Computed values

[AM05] SrMg3O4 (Pm-3m): volume of the conventional unit cell (Z = 1) = 95.63 Å³
[HSE06 hybrid DFT] Ti2Ru2NiCuAl2 (P-4m2): volume of the conventional unit cell (Z = 1) = 107.2 Å³, volume per atom = 13.40 Å³
[r2SCAN meta-GGA] NaPd3AsP5 (C2/c): volume of the conventional unit cell (80 atoms) = 1404 Å³, volume per atom = 17.55 Å³
[HSE06 hybrid DFT] TaV5 (P-3m1): volume of the conventional unit cell (Z = 1) = 83.57 Å³, volume per atom = 13.93 Å³
[r²SCAN+rVV10] La3Zn11 (Immm): volume of the conventional unit cell (Z = 2) = 530.9 Å³
[r²SCAN+U] MgCoP4O12 (C2/c): volume of the conventional unit cell = 852.5 Å³, number of formula units Z = 4
[DFT (PBEsol)] Ni2CoSi (F-43m): volume of the conventional unit cell = 165.5 Å³, number of atoms in the cell = 16
[PET-OMat-S (machine-learned potential)] Sr2RhAuC (P4/mmm): volume of the conventional unit cell (Z = 1) = 117.3 Å³, volume per atom = 23.46 Å³
[SevenNet-l3i5 (machine-learned potential)] Ag2NiSn (Pmm2): volume of the conventional unit cell (8 atoms) = 137.2 Å³, volume per atom = 17.15 Å³
[r2SCAN meta-GGA] Al2Ti2GeO9 (C2/c): volume of the conventional unit cell = 535.9 Å³, number of formula units Z = 4
[DFT (PBEsol)] ScHfP (P4/nmm): volume of the conventional unit cell = 109.0 Å³, number of formula units Z = 2
[rev-vdW-DF2] In2SbF (P-6m2): volume of the conventional unit cell = 200.9 Å³, number of atoms in the cell = 8, volume per atom = 25.11 Å³
[r2SCAN meta-GGA] Au7Sn2C (Cmce): volume of the conventional unit cell (Z = 16) = 3093 Å³
[revTPSS] galaxite (manganese aluminate): volume of the conventional unit cell = 556.1 Å³, number of atoms in the cell = 56
[HSE06 hybrid DFT] L12 MnZn3 (Pm-3m) (remark: not the ground state): volume of the conventional unit cell = 59.98 Å³, number of atoms in the cell = 4
[HSE06 hybrid DFT] cobalt monoboride (I41/amd): volume of the conventional unit cell = 120.4 Å³, number of formula units Z = 8, volume per atom = 7.523 Å³
[EAM (force field)] TiCo7 (P-6m2): volume of the conventional unit cell (8 atoms) = 94.90 Å³
[DFT-LDA] Al2SSeTe (Cm): volume of the conventional unit cell (10 atoms) = 250.8 Å³, volume per atom = 25.08 Å³
[r²SCAN+rVV10] Ti2Ga3N (P-3m1): volume of the conventional unit cell (6 atoms) = 84.42 Å³
[GFN1-xTB (tight binding)] zinc-blende Si0.5Ge0.5 (F-43m): volume of the conventional unit cell (8 atoms) = 185.1 Å³, volume per atom = 23.13 Å³
[DFT (PBEsol)] germanium dioxide (Ama2): volume of the conventional unit cell (24 atoms) = 392.7 Å³
[PET-OMAD-S (machine-learned potential)] In2AlGa5N2As6 (Cm): volume of the conventional unit cell = 658.4 Å³, number of atoms in the cell = 32
[vdW-DF-cx] La3RuSi (Pm-3m): volume of the conventional unit cell = 152.6 Å³, number of atoms in the cell = 5, volume per atom = 30.52 Å³
[r2SCAN meta-GGA] Ta2O5 (I41/amd): volume of the conventional unit cell (28 atoms) = 386.4 Å³
[DFT (PBE)] Sc3GaN4 (Pm): volume of the conventional unit cell = 104.7 Å³, number of atoms in the cell = 8
[rVV10] InGaS2Se (Cmc21): volume of the conventional unit cell = 485.4 Å³, number of formula units Z = 4
[MEAM (force field)] Fe3CoNi8 (C2/m): volume of the conventional unit cell = 269.7 Å³, number of formula units Z = 2
[MACE-MPA-0 (machine-learned potential)] VCr4Mo2 (C2/m): volume of the conventional unit cell = 185.5 Å³, number of atoms in the cell = 14
[r2SCAN meta-GGA] SrRhH2 (P4/mmm): volume of the conventional unit cell (Z = 1) = 52.20 Å³
[DFT (PBEsol)] CrCu4 (P-1) (remark: not the ground state): volume of the conventional unit cell (5 atoms) = 59.35 Å³, volume per atom = 11.87 Å³
[r2SCAN meta-GGA] PbZnCd2SSe3 (Pm): volume of the conventional unit cell (8 atoms) = 222.5 Å³, volume per atom = 27.81 Å³
[PBE+D3(BJ)] InGaN2 (P3m1): volume of the conventional unit cell = 54.44 Å³, number of formula units Z = 1